Calculations on a chemically disordered alloy of Ba3NbAsO8 (R-3m) with r²SCAN yield a mixing energy of 2.4 meV/atom, an interaction parameter of 0.062 eV per shared site, a density of 5.45 g/cm³ and a volume above Vegard's law of -0.1 %.
With r²SCAN, we obtain for the (10-10) face of Ba5Ga2Al3Sn (P-6m2) (top layer half a layer of Ba, then Al) a work function of 2.2 eV.
Calculations on CsKPdH2 (I4mm) with PBEsol yield a bulk modulus of 14 GPa.
With r²SCAN, we obtain for TbCuB5O10 (Ibam) an effective density of valence states at 300 K of 2.3e+20 per cm³, a distance to the next valence band of its spin of 0.05 eV and a distance to the valence top of the other spin of 0.17 eV.
Calculations on TiO2 (titanium dioxide) (Pnma) with DD-r2SCANH yield an excess of the least direct gap over the band gap by DD-r2SCANH of 0.18 eV.
With r²SCAN, we obtain for Mg2Pd5Si (Pbam) a field gradient Vzz (Mg) of 0.42 ×10²¹ V/m², a field gradient's asymmetry (Mg) of 0.45, a quadrupole coupling size (Mg) of 2.02 MHz, a highest NQR line (Mg) of 0.584 MHz, a field gradient Vzz (Si) of 2.54 ×10²¹ V/m² and a field gradient's asymmetry (Si) of 0.24.
With HSE06, we obtain for RuMoS4Cl (P4/nmm) (remark: doubtful: it includes the strain energy of another functional's geometry) a formation energy of -0.2 eV/atom.
Calculations on ThCo9Si2 (I41/amd) with r²SCAN yield a field gradient Vzz (Th) of 1.12 ×10²¹ V/m², a field gradient's asymmetry (Th) of 0.00, a quadrupole coupling size (Th) of 84.1 MHz, a highest NQR line (Th) of 25.2 MHz, a field gradient Vzz (Si) of 2.11 ×10²¹ V/m² and a field gradient's asymmetry (Si) of 0.61.
With r2SCAN+U, we obtain for BaSr2CoO5 (I4/mcm) a nearest neighbours (Co–O) of 1.79 Å, a nearest neighbours (Sr–O) of 2.48 Å and a nearest neighbours (Ba–O) of 2.83 Å.
With r²SCAN, we obtain for ordered Hf0.5Zr0.5Pd2In (P-6m2) an interband ε2 (3 eV) of 16 and an interband ε2 (5 eV) of 9.1.
Calculations on Ni2PdCu3 (R-3m) with r2SCAN + spin-orbit coupling yield a spin magnetisation of 0.22 T.
With r²SCAN, we obtain for SrRh2Si2 (Fddd) a nearest neighbours (Rh–Si) of 2.33 Å and a nearest neighbours (Sr–Si) of 3.23 Å.